DFT results

Compound & Space group & System & Functional & Remark & Result & experiment \\
\hline
(010) BiScO$_4$ surface & Cmmm & top layer O, then BiScO$_2$ & DFT (r2SCAN) & - & surface energy 0.73 J/m² & - \\
(101) FeCoAl$_2$ surface & P4/mmm & - & DFT (r2SCAN) & - & work function 4.46 eV & - \\
GaP (gallium phosphide) & - & vacancy on the P sublattice adjacent to P-site Te & hybrid DFT (HSE06) & Te_P–v_P can rearrange into a lower defect; shallow levels aren't counted & highest stable charge 2 e; lowest stable charge 0 e & - \\
NiPt$_2$Se$_6$ & C2/m & - & r2SCAN with spin–orbit coupling & The undoped crystal's own electrons and holes change the coefficient by 10 μV/K or more up to 10²⁰ per cm³ at 300 K, up to 10²⁰ at 600 K and up to 10²¹ at 900 K, and the second set's often at heavier doping and lower temperature too. Those values, of which some even have their sign reversed, hang on the overlap, and on giving electrons and holes the same relaxation time. r2SCAN can close a real gap. HSE06 gives these bands a gap of 0.11 eV & undoped Seebeck coefficient (third, 300 K) -80 μV/K; undoped Seebeck coefficient (third, 600 K) -134 μV/K; undoped Seebeck coefficient (third, 900 K) -124 μV/K & - \\
Ba$_2$Au$_6$GaSi & Fm$\bar{3}$m & - & DFT (r2SCAN) & - & mean Bader charge (Ba) 1.43 e; mean Bader charge (Au) -0.76 e; mean Bader charge (Ga) 0.56 e; mean Bader charge (Si) 1.15 e & - \\
Pm$\bar{3}$m SrMg (100)/I4/mmm Ba$_2$SnO$_4$ (001) & - & - & r2SCAN+rVV10 & this method failed a lab check: work of separation & work of separation 1.34 J/m² & - \\
8H-silicon carbide & - & +3% strain applied along the [0001] axis & DFT (r2SCAN) & - & lattice constant a 3.072 Å; lattice constant c 20.74 Å; density 3.143 g/cm³; mean distance to the nearest neighbour 1.892 Å; shortest distance from C to its first shell of neighbours 1.891 Å; longest distance from C to its first shell of neighbours 1.939 Å & unstrained SiC (4-layer polytype, P63mc): density 3.21 g/cm³ (ceramic, sintered, mixed 4H/6H, powder with 0.6 wt% O); unstrained SiC (8H, P63mc): a = 3.078, c = 20.108 Å \\
Sr5Cu12MnSi6Se24 & C2 & - & r2SCANh & - & computed band gap 1.80 eV & - \\
Mg$_2$Al$_2$S$_3$Te$_2$ & P$\bar{3}$m1 & - & BEEF-vdW & - & lowest optical phonon at the zone centre (negative if imaginary) 27.89 cm⁻¹ & - \\
Ba3AlO & Pm-3m & (111) surface, ending in O over Ba3Al & r2SCAN+rVV10 & - & work function 2.51 eV & - \\
SrTiO$_3$ glass & - & vacancy on the O site, site-averaged, E$_F$ at the VBM, chemical potential referenced to molecular O$_2$ & hybrid DFT (HSE06) & this method failed its lab check; a learned potential made the glass & formation energy (charge +2) -2.55 eV; formation energy (charge +1) 1.15 eV & - \\
La$_2$InAl$_2$ & P4/mbm & - & DFT (r2SCAN) & - & elastic constant (C11) 74.8 GPa; elastic constant (C12) 35.6 GPa; elastic constant (C13) 42.3 GPa; elastic constant (C33) 96.7 GPa; elastic constant (C44) 51.2 GPa; elastic constant (C66) 8.4 GPa & - \\
RbPt$_4$O$_8$ & R$\bar{3}$m & - & DFT (r2SCAN) & - & computed band gap with spin-orbit coupling 0.00 eV & - \\
Sn$_{23.5}$Zn$_{8.3}$Si$_{4.3}$O$_{63.9}$ glass & - & - & r2SCAN with HSE06's shift & a learned potential made the glass & computed Tauc gap 2.445 eV; refractive index at 633 nm 2.004 & - \\
Ca$_4$InSnP$_2$ & Amm2 & - & r2SCAN+rVV10 & - & interband ε2 (0.5 eV) 42; interband ε2 (0.75 eV) 13; interband ε2 (1 eV) 13; interband ε2 (1.25 eV) 9.7; interband ε2 (1.5 eV) 12; interband ε2 (2 eV) 10 & - \\
Tl$_2$CeAcSe$_4$ & P2/m & - & r2SCAN+rVV10 & - & electron mass (along b) 6.6 m_e; electron mass (at 2° from a) 9.8 m_e; electron mass (at 2° from the normal to the ab plane) 29 m_e & - \\
CuMg$_2$GaS$_4$ & I$\bar{4}$2m & vacancy on the S sublattice, in the growth limit that most favours this defect & r2SCAN with HSE06 band edges & - & formation energy with Fermi level at valence band top (charge +2) 0.57 eV; formation energy with Fermi level at valence band top (charge +1) 1.60 eV; formation energy with Fermi level at valence band top (charge 0) 2.29 eV; formation energy with Fermi level at valence band top (charge -1) 5.21 eV; formation energy with Fermi level at valence band top (charge -2) 8.17 eV; formation energy with Fermi level at valence band top (charge -3) 12.08 eV & - \\
CaN & C2/m & - & hybrid DFT (HSE06) & - & computed band gap 1.28 eV & - \\
Si$_{23.6}$Li$_{12}$B$_{4.4}$O$_{59.9}$ glass & - & - & r2SCAN+rVV10 & a learned potential made the glass & harmonic heat capacity (500 K) 1.12 J/(g K); harmonic heat capacity (600 K) 1.20 J/(g K) & - \\
AgUCl$_6$ & C2/m & - & r2SCAN+rVV10 & - & bulk modulus 18 GPa & - \\
NbRu6Al5 & Immm & - & DFT (r2SCAN) & metallic, and in good metals electrons carry most of the heat & electronic thermal conductivity by Wiedemann Franz at 300 K 38 W/(m K); bulk over shear modulus 1.96; longitudinal sound speed 6.76 km/s; transverse sound speed 3.72 km/s; mean sound speed 4.15 km/s; Debye temperature 516 K; minimum lattice thermal conductivity 1.4 W/(m K) & - \\
Fm$\bar{3}$m Pd (100)/I4/mmm Sr$_2$ZnN$_2$ (001), coincidence cell 2 & - & - & r2SCAN+rVV10 & - & shortest distance across 2.13 Å; interface dipole 3.54 eV & - \\
Ba$_2$PtGa & R3m & - & r2SCAN+rVV10 & - & magnetisation 0.060 T; spin polarisation at Fermi level -15 % & - \\
C$_2$H$_6$N$_6$O$_2$ & Cc & - & r2SCAN+rVV10 & - & energy above hull 320 meV/atom; cohesive energy 4.19 eV/atom; density 1.75 g/cm³ & - \\